{"formula": "KAgCrBr6", "sg": "#149", "xc": "r2SCAN+U+rVV10", "density of states at the Fermi level [per eV per atom]": 0.81}
{"formula": "GdNi2", "sg": "#227", "xc": "DFT-r2SCAN", "density of states at the Fermi level [per eV per atom]": 0.38}